[DFT-PBEsol] SrPt5 (space group P6/mmm, No. 191), +2.4% biaxial strain in the (10-10) plane, other dimensions held: lowest zone-center optical phonon frequency (negative if imaginary) = 53.68 cm^-1
[DFT-r2SCAN] ordered In0.8Al0.2Sb (space group I-4m2, No. 119), +2.25% shear strain between [110] and [001]: lowest zone-center optical phonon frequency (negative if imaginary) = 36.60 cm^-1
[DFT-PBEsol] CdZnGeS4 (space group I-4, No. 82): lowest zone-center optical phonon frequency (negative if imaginary) = 75.72 cm^-1, mean electronic dielectric constant ε∞ = 6.579, long-wavelength index of refraction (isotropic average) = 2.565, optical birefringence (extraordinary minus ordinary) = -0.007
[DFT-HSE06] Zn2HfO4 (space group Cmmm, No. 65): lowest zone-center optical phonon frequency (negative if imaginary) = 75.71 cm^-1
[DFT-HSE06] SnTi2O (space group Cmmm, No. 65): lowest zone-center optical phonon frequency (negative if imaginary) = 94.29 cm^-1
[DFT-PBEsol] ZrHfSn (space group P4/nmm, No. 129): lowest zone-center optical phonon frequency (negative if imaginary) = 77.88 cm^-1, phonon-limited in-plane resistivity ρab at room temperature = 32.26 μΩ cm, ρc (phonon-limited, 300 K) = 105.0 μΩ cm, λ = 0.470, electron MFP at room temperature = 4.339 nm
[DFT-r2SCAN] AlB4N5 (space group I-4m2, No. 119): lowest zone-center optical phonon frequency (negative if imaginary) = 256.9 cm^-1
[DFT-HSE06] Nb2Zn (space group P4/nmm): lowest zone-center optical phonon frequency (negative if imaginary) = 72.03 cm^-1
[DFT-PBEsol] Ba2SrSnSe3S (space group Pm, No. 6): lowest zone-center optical phonon frequency (negative if imaginary) = 42.14 cm^-1
[DFT-r2SCAN] W5Ag (space group Cmmm, No. 65), +2% biaxial strain in the (001) plane, other dimensions held: lowest zone-center optical phonon frequency (negative if imaginary) = -51.44 cm^-1
[DFT-HSE06] L12 TiPt3, -2% uniaxial strain along [111]: lowest zone-center optical phonon frequency (negative if imaginary) = 97.72 cm^-1
[PET-MAD-S 1.6 (machine-learned potential)] TaTiPd2Cu2Al2 (space group P-4m2): lowest zone-center optical phonon frequency (negative if imaginary) = 26.42 cm^-1